Computed values

HfP2 (P4/nmm)
functional: LDA (VWN)
electronic DOS in a window of about ±0.2 eV centered on the Fermi energy: 0.314 states/eV per atom

Cr2MoVN4 (P3m1), +2.4% biaxial strain in the (0001) plane
functional: r²SCAN+rVV10
electronic DOS in a window of about ±0.2 eV centered on the Fermi energy: 0.544 states/eV per atom
energy difference ΔE with respect to the unstrained lattice: 21.44 meV atom⁻¹
average of the two in-plane principal stresses (tension taken as positive): 15.91 GPa

MnNi5Zn6 (Immm), (0 0 1) face, slab thickness = 5.6 Å
functional: HISS
electronic DOS in a window of about ±0.2 eV centered on the Fermi energy: 0.266 states/eV per atom
spin polarization P close to the Fermi level: -16.50 %
largest local magnetic moment (spin contribution): 4.192 Bohr magnetons

Co5PdCu2 (R3m)
functional: DFT (PBEsol)
electronic DOS in a window of about ±0.2 eV centered on the Fermi energy: 0.901 states/eV per atom
spin polarization P close to the Fermi level: -63.34 %
largest local magnetic moment (spin contribution): 1.761 Bohr magnetons

Ti2Cu3 (P4/nmm), +2.4% biaxial strain parallel to (001)
functional: r2SCAN meta-GGA
electronic DOS in a window of about ±0.2 eV centered on the Fermi energy: 0.347 states/eV per atom
spin polarization P close to the Fermi level: -5.60 %
largest local magnetic moment (spin contribution): 0.324 Bohr magnetons
energy difference ΔE with respect to the unstrained lattice: 10.85 meV atom⁻¹
average of the two in-plane principal stresses (tension taken as positive): 5.299 GPa

BaCaCdAg (Amm2)
functional: r2SCAN meta-GGA
electronic DOS in a window of about ±0.2 eV centered on the Fermi energy: 0.737 states/eV per atom
Fermi velocity averaged over the Fermi surface: 4.097 10⁵ m/s
intraband plasma frequency ωp (isotropic average): 3.469 eV
direction-averaged ρλ: 22.27 10⁻¹⁶ Ω m²

TaRh3 (P6_3/mmc)
functional: DFT-LDA
electronic DOS in a window of about ±0.2 eV centered on the Fermi energy: 0.622 states/eV per atom

FeSn8 (P-62m)
functional: vdW-DF2
electronic DOS in a window of about ±0.2 eV centered on the Fermi energy: 0.866 states/eV per atom

RuCu3 (I4/mmm)
functional: HSE06 hybrid DFT
electronic DOS in a window of about ±0.2 eV centered on the Fermi energy: 0.807 states/eV per atom
Fermi velocity averaged over the Fermi surface: 2.459 10⁵ m/s

SrZnAg (P-6m2), on the lattice of SrAuAg
functional: DFT (PBEsol)
electronic DOS in a window of about ±0.2 eV centered on the Fermi energy: 0.611 states/eV per atom
intraband plasma frequency ωp (isotropic average): 5.297 eV
in-plane Drude plasma frequency: 5.778 eV
bare c-axis plasma frequency ωp,c: 4.172 eV
direction-averaged ρλ: 14.20 10⁻¹⁶ Ω m²
basal-plane ρλ: 12.15 10⁻¹⁶ Ω m²

Mg4Pt5Cu (P4/mmm), (101) surface, 11.6 Å film
functional: optB88-vdW
remark: doubtful
electronic DOS in a window of about ±0.2 eV centered on the Fermi energy: 0.355 states/eV per atom

Na2Ga2SSe3 (R3m)
functional: DFT-LDA
electronic DOS in a window of about ±0.2 eV centered on the Fermi energy: 0.803 states/eV per atom

VHg (P21/m)
functional: DFT-LDA
remark: doubtful
electronic DOS in a window of about ±0.2 eV centered on the Fermi energy: 1.061 states/eV per atom

Nb4CN3 (Cmmm)
functional: DFT (PBEsol)
electronic DOS in a window of about ±0.2 eV centered on the Fermi energy: 0.401 states/eV per atom

HfZr2Se2Te4 (Cm)
functional: rVV10
electronic DOS in a window of about ±0.2 eV centered on the Fermi energy: 0.244 states/eV per atom
VRH shear modulus G: 18.79 GPa
isotropic Young's modulus in the Voigt–Reuss–Hill (VRH) scheme: 46.42 GPa
Poisson's ratio νH in the Hill approximation: 0.235

LuAuSi (P6_3mc)
functional: OFR2
electronic DOS in a window of about ±0.2 eV centered on the Fermi energy: 0.273 states/eV per atom